Calculated properties

We ran HSE06 on InAlSiO4 in P6_3 and found that its computed minimum direct energy gap is 4.60 eV, its density ρ is 3.64 g/cc and its energy above the convex hull of competing phases is 73 meV atom⁻¹.
When CsRbK2F4 in P4/mmm is calculated with BEEF-vdW, the computed minimum direct energy gap is 5.08 eV.
When PbPoF6 in Fm-3m is calculated with r2SCAN+rVV10, the computed minimum direct energy gap is 3.63 eV.
We ran HSE06 on LiRaF3 in P6_3/mmc and found that its computed minimum direct energy gap is 9.35 eV and its computed SOC-corrected band gap is 9.15 eV.